Simulation summary

compound  space group  system  method  volume [Å³ per atom]
HfRh6As4  P-6m2  -  DFT (r2SCAN)  15.3
CoPt6Sn  P4/mmm  +2% biaxial strain in the (001) plane  N12  15.4